DFT results

crystal & space group & theory & result \\
\hline
Cu4Hg2Sn2SeSTe6 & Cm & DFT-PBEsol & conventional cell volume (32 atoms) 884.9 Å³ \\
orthorhombic GaAlV$_{6}$ & Amm2, No. 38 & DFT-r2SCAN & conventional cell volume 217.5 Å³; number of formula units Z 2 \\
monoclinic KCl$_{2}$ & C2/m, No. 12 & DFT-r2SCAN & conventional cell volume (12 atoms) 385.6 Å³; volume per atom 32.13 Å³ \\
hexagonal GaNi$_{2}$Si & P6$_{3}$/mmc, No. 194 & DFT-PBEsol & conventional cell volume 96.66 Å³; number of atoms in the cell 8 \\
trigonal ZrLi$_{2}$P$_{2}$ & P$\bar{3}$m1, No. 164 & HSE06+D3 & conventional cell volume 79.15 Å³; number of formula units Z 1 \\
monoclinic Pd$_{4}$Ti$_{3}$As$_{4}$ & Pm, No. 6 & DFT-r2SCAN & conventional cell volume (11 atoms) 183.5 Å³; volume per atom 16.68 Å³ \\
tetragonal AgCuHf & I4mm, No. 107 & BEEF-vdW & conventional cell volume 104.0 Å³; number of atoms in the cell 6 \\
trigonal Sn$_{2}$ZrSSe$_{5}$ & P3m1, No. 156 & rev-vdW-DF2 & conventional cell volume (Z = 1) 229.8 Å³ \\
monoclinic TaLaSrBaO$_{6}$ & Cm, No. 8 & OFR2 & conventional cell volume 308.6 Å³; number of formula units Z 2 \\
tetragonal Y$_{13}$Li$_{3}$O$_{10}$N$_{6}$ & P4/mmm, No. 123 & DFT-r2SCAN & conventional cell volume (32 atoms) 433.3 Å³ \\
orthorhombic SnMnO$_{4}$ & Cmmm, No. 65 & r²SCAN+U & conventional cell volume 128.4 Å³; number of atoms in the cell 12 \\
triclinic SrB$_{2}$SiS$_{6}$ & P1, No. 1 & MACE-MPA-0 (machine-learned potential) & conventional cell volume 187.6 Å³; number of atoms in the cell 10; volume per atom 18.76 Å³ \\
tetragonal GaLi$_{8}$ & I4/mmm, No. 139 & DFT-r2SCAN & conventional cell volume (18 atoms) 332.3 Å³ \\
Hg3STe2 & P3m1 & DFT-PBEsol & conventional cell volume (6 atoms) 188.1 Å³ \\
triclinic KIO$_{3}$ (potassium iodate) & P1, No. 1 & DFT-r2SCAN & conventional cell volume (Z = 4) 351.7 Å³ \\
WTaNbMo3 & Cmm2 & DFT-r2SCAN & conventional cell volume 196.9 Å³; number of formula units Z 2 \\
tetragonal AlZnHgCuTe$_{4}$ & I$\bar{4}$, No. 82 & r²SCAN+rVV10 & conventional cell volume 464.3 Å³; number of formula units Z 2 \\
ReMo3S8 & Imm2 & r²SCAN+rVV10 & conventional cell volume 432.0 Å³; number of atoms in the cell 24 \\
trigonal MoRuAu$_{2}$O$_{6}$ & P3, No. 143 & DFT-r2SCAN & conventional cell volume 804.6 Å³; number of formula units Z 6 \\
tetragonal WTa$_{5}$ & P4/mmm, No. 123 & DFT-HSE06 & conventional cell volume 106.2 Å³; number of atoms in the cell 6; volume per atom 17.69 Å³ \\
trigonal WV$_{12}$Ta$_{6}$TiS$_{38}$ & P$\bar{3}$, No. 147 & DFT-r2SCAN & conventional cell volume 1126 Å³; number of formula units Z 1 \\
LaLu3S6 & P21/m & DFT-HSE06 & conventional cell volume (Z = 2) 460.4 Å³ \\
CdCl2-type cobalt chloride & - & r²SCAN+rVV10 & conventional cell volume (hexagonal axes) 184.6 Å³; number of formula units Z 3; volume per atom 20.51 Å³ \\
tetragonal Na$_{2}$CaSiO$_{4}$ (sodium calcium orthosilicate) & I$\bar{4}$, No. 82 & DFT-r2SCAN & conventional cell volume 226.6 Å³; number of formula units Z 2 \\
tetragonal LaTlTe$_{4}$ & P4/nbm, No. 125 & r²SCAN+rVV10 & conventional cell volume 417.7 Å³; number of atoms in the cell 12 \\
marcasite-type RuAs2 & Pnnm & DFT-PBEsol & conventional cell volume (6 atoms) 99.43 Å³; volume per atom 16.57 Å³ \\
cubic perovskite yttrium orthoaluminate & - & DFT-PBEsol & conventional cell volume 49.66 Å³; number of atoms in the cell 5 \\
high-temperature clinoenstatite (magnesium metasilicate) & - & DFT-r2SCAN & conventional cell volume 430.4 Å³; number of atoms in the cell 40 \\
rhombohedral GeSe & R3m & DFT-PBEsol & conventional cell volume (hexagonal axes) 135.9 Å³; number of formula units Z 3 \\
MnWO4 & P2/c & vdW-DF-cx & conventional cell volume (12 atoms) 134.5 Å³ \\
CdZn4Se3Te2 & Imm2 & PET-OMat-S (machine-learned potential) & conventional cell volume 542.9 Å³; number of formula units Z 2 \\
monoclinic potassium ytterbium tungstate & - & optB88-vdW & conventional cell volume (48 atoms) 630.7 Å³; volume per atom 13.14 Å³ \\